{"formula": "Fe2VSi", "sg": "Fm-3m", "case": "element: Fe", "xc": "r2SCAN, contact part", "Fermi contact field at the iron nucleus [T]": 0.80}